{"formula": "monoclinic KAu₂SbP₂", "sg": "C2/c", "xc": "HSE06 hybrid DFT", "theoretical minimum vertical gap between the valence and conduction bands [eV]": 1.39}
{"formula": "monazite-type ThSiO₄", "xc": "HSE06 hybrid DFT", "theoretical minimum vertical gap between the valence and conduction bands [eV]": 7.03}
{"formula": "Cd3ZnSe4", "sg": "P-43m", "xc": "HSE06 hybrid DFT", "theoretical minimum vertical gap between the valence and conduction bands [eV]": 1.70}
{"formula": "orthorhombic BaPbO₃", "sg": "Imma", "xc": "HSE06 hybrid DFT", "theoretical minimum vertical gap between the valence and conduction bands [eV]": 0.50}
{"formula": "cubic LiAlSiI₃Br₅", "sg": "P2₁3", "xc": "HSE06 hybrid DFT", "theoretical minimum vertical gap between the valence and conduction bands [eV]": 4.07}
{"formula": "monoclinic NaMoF₄", "sg": "P2₁/c", "xc": "HSE06 hybrid DFT", "theoretical minimum vertical gap between the valence and conduction bands [eV]": 4.08}
{"formula": "tetragonal K₂InAlS₄", "sg": "I-4", "xc": "HSE06 hybrid DFT", "theoretical minimum vertical gap between the valence and conduction bands [eV]": 3.73}
{"formula": "triclinic ScC₂O₃", "sg": "P-1", "xc": "r²SCAN+rVV10", "theoretical minimum vertical gap between the valence and conduction bands [eV]": 3.08}
{"formula": "cubic LaPtSb", "sg": "F-43m", "xc": "r2SCAN meta-GGA", "theoretical minimum vertical gap between the valence and conduction bands [eV]": 0.31}
{"formula": "β-eucryptite (LiAlSiO₄)", "sg": "P6₄22", "xc": "HSE06 hybrid DFT", "theoretical minimum vertical gap between the valence and conduction bands [eV]": 6.65}
{"formula": "hexagonal RbZnSb", "sg": "P6₃/mmc", "xc": "HSE06 hybrid DFT", "theoretical minimum vertical gap between the valence and conduction bands [eV]": 1.18}
{"formula": "tetragonal KAg₂VS₄", "sg": "I-42m", "xc": "HSE06 hybrid DFT", "theoretical minimum vertical gap between the valence and conduction bands [eV]": 0.63}